## cubic perovskite neodymium aluminate
r²SCAN results
mean Nd Bader volume: 15.2 Å^3
mean Al Bader volume: 3.0 Å^3
mean O Bader volume: 11.5 Å^3

## CsMgGaF₆ (Imma)
r²SCAN results
mean Cs Bader volume: 36.7 Å^3
mean Mg Bader volume: 4.4 Å^3
mean Ga Bader volume: 6.4 Å^3
mean F Bader volume: 14.5 Å^3

## MgZn₃ (P6₃/mmc)
r²SCAN results
mean Mg Bader volume: 6.3 Å^3
mean Zn Bader volume: 19.4 Å^3

## Mg₂PSe (R3m)
r²SCAN results
mean Mg Bader volume: 6.0 Å^3
mean P Bader volume: 30.2 Å^3
mean Se Bader volume: 36.3 Å^3

## LaRuPF (P4/nmm)
r²SCAN results
mean La Bader volume: 19.9 Å^3
mean Ru Bader volume: 16.1 Å^3
mean P Bader volume: 19.3 Å^3
mean F Bader volume: 13.1 Å^3

## RhVO₄ (rhodium vanadate) (I4₁md)
r²SCAN results
mean Rh Bader volume: 11.1 Å^3
mean V Bader volume: 6.4 Å^3
mean O Bader volume: 10.8 Å^3

## C₁₄H₆Cl₂CuN₂O₈ (P-1)
r2SCAN+rVV10 results
mean Cu Bader volume: 9.1 Å^3
mean C Bader volume: 9.8 Å^3
mean O Bader volume: 15.6 Å^3
mean N Bader volume: 6.9 Å^3
mean H Bader volume: 6.1 Å^3
mean Cl Bader volume: 31.1 Å^3

## BiScO₃ (bismuth scandate) (R3m)
r²SCAN results
mean Bi Bader volume: 21.3 Å^3
mean Sc Bader volume: 8.4 Å^3
mean O Bader volume: 14.5 Å^3

## SrCoSn₂ (Cmcm)
r²SCAN results
mean Sr Bader volume: 19.9 Å^3
mean Co Bader volume: 17.5 Å^3
mean Sn Bader volume: 28.8 Å^3

## RhPtGa₄ (P4/mmm)
r²SCAN results
mean Rh Bader volume: 20.6 Å^3
mean Pt Bader volume: 23.8 Å^3
mean Ga Bader volume: 14.5 Å^3

## SrPd₂In₂ (C2/m)
r²SCAN results
mean Sr Bader volume: 20.4 Å^3
mean Pd Bader volume: 25.0 Å^3
mean In Bader volume: 24.8 Å^3

## NiCo₂Ti₃(PO₄)₆ (R3)
r2SCAN+U results
mean Ni Bader volume: 8.5 Å^3
mean Co Bader volume: 10.7 Å^3
mean Ti Bader volume: 6.8 Å^3
mean P Bader volume: 2.8 Å^3
mean O Bader volume: 15.0 Å^3

## La2NiPd4As3 (P-4m2)
r²SCAN results
mean La Bader volume: 21.4 Å^3
mean Ni Bader volume: 14.2 Å^3
mean Pd Bader volume: 18.8 Å^3
mean As Bader volume: 19.4 Å^3

## LaPdBr (P-3m1)
r2SCAN+rVV10 results
mean La Bader volume: 22.4 Å^3
mean Pd Bader volume: 24.5 Å^3
mean Br Bader volume: 40.4 Å^3

## Sr₂Pt₃Al₉ (Cmcm)
r²SCAN results
mean Sr Bader volume: 17.0 Å^3
mean Pt Bader volume: 37.8 Å^3
mean Al Bader volume: 11.1 Å^3

## Fe3Ni2 (Immm)
r²SCAN results
mean Fe Bader volume: 11.1 Å^3
mean Ni Bader volume: 11.9 Å^3

## LaPd₂P₂ (P4/nmm)
r²SCAN results
mean La Bader volume: 20.5 Å^3
mean Pd Bader volume: 17.4 Å^3
mean P Bader volume: 17.5 Å^3

## CsPaTeO6 (Imma)
r²SCAN results
mean Cs Bader volume: 39.8 Å^3
mean Pa Bader volume: 15.7 Å^3
mean Te Bader volume: 8.4 Å^3
mean O Bader volume: 16.0 Å^3

## Eu2NiRhIn4 (Amm2)
r²SCAN results
mean Eu Bader volume: 20.6 Å^3
mean Ni Bader volume: 18.2 Å^3
mean Rh Bader volume: 23.1 Å^3
mean In Bader volume: 24.3 Å^3

## ZnIn₂Ga₆ (P2/m)
r²SCAN results
mean Zn Bader volume: 15.2 Å^3
mean In Bader volume: 23.2 Å^3
mean Ga Bader volume: 19.2 Å^3

## TlGa₄I₅ (Immm)
r2SCAN+rVV10 results
mean Tl Bader volume: 31.9 Å^3
mean Ga Bader volume: 24.8 Å^3
mean I Bader volume: 45.6 Å^3

## Ti₃Pt₃Zn₂ (Immm)
r²SCAN results
mean Ti Bader volume: 10.0 Å^3
mean Pt Bader volume: 21.2 Å^3
mean Zn Bader volume: 12.8 Å^3

## Y₂Pt₅Cu₅ (Pmmm)
r²SCAN results
mean Y Bader volume: 15.3 Å^3
mean Pt Bader volume: 20.7 Å^3
mean Cu Bader volume: 12.2 Å^3

## Ra(NH3)2(BH4)2 (Pnc2)
r2SCAN+rVV10 results
mean Ra Bader volume: 30.2 Å^3
mean B Bader volume: 3.7 Å^3
mean N Bader volume: 19.4 Å^3
mean H Bader volume: 8.1 Å^3

## C₆H₅NS₄ (P2₁/c)
r2SCAN+rVV10 results
mean C Bader volume: 10.1 Å^3
mean H Bader volume: 5.7 Å^3
mean N Bader volume: 21.0 Å^3
mean S Bader volume: 25.5 Å^3

## Ba₃In₂Sn₂ (C2/m)
r²SCAN results
mean Ba Bader volume: 32.5 Å^3
mean In Bader volume: 37.9 Å^3
mean Sn Bader volume: 48.1 Å^3

## SrAu₃Bi₃ (P6₃/m)
r2SCAN+rVV10 results
mean Sr Bader volume: 18.9 Å^3
mean Au Bader volume: 25.9 Å^3
mean Bi Bader volume: 30.4 Å^3

## SrSn2As2 (R-3m)
r2SCAN+rVV10 results
mean Sr Bader volume: 19.7 Å^3
mean Sn Bader volume: 25.9 Å^3
mean As Bader volume: 33.1 Å^3

## Pb2Cu(PO4)2 (C2/m)
r2SCAN+U results
mean Pb Bader volume: 21.7 Å^3
mean Cu Bader volume: 13.2 Å^3
mean P Bader volume: 2.8 Å^3
mean O Bader volume: 15.4 Å^3

## MgPd₂Al (P4/mmm)
r²SCAN results
mean Mg Bader volume: 5.2 Å^3
mean Pd Bader volume: 23.0 Å^3
mean Al Bader volume: 8.1 Å^3

## Y2Th (R-3m)
r²SCAN results
mean Y Bader volume: 26.9 Å^3
mean Th Bader volume: 43.5 Å^3

## Cu₆Au₈Ga (R-3)
r²SCAN results
mean Cu Bader volume: 11.0 Å^3
mean Au Bader volume: 20.3 Å^3
mean Ga Bader volume: 14.3 Å^3